DFT results

Crystal  Symmetry  Method  Remark  Result
Zr2TlC MAX phase  -  HSE06+SOC  -  S_undoped(600 K) 10 uV/K; S_undoped(900 K) 13 uV/K
Ag2S  P212121  r2SCAN+SOC  The undoped crystal's own electrons and holes change the coefficient by 10 μV/K or more up to 10²⁰ per cm³ at 300 K, up to 10²⁰ at 600 K and up to 10²⁰ at 900 K, and the second set's often at heavier doping and lower temperature too. Those values, of which some even have their sign reversed, hang on the overlap, and on giving electrons and holes the same relaxation time. r2SCAN can close a real gap. HSE06 gives these bands a gap of 0.11 eV  S_undoped(300 K) -57 uV/K; S_undoped(600 K) -54 uV/K; S_undoped(900 K) -52 uV/K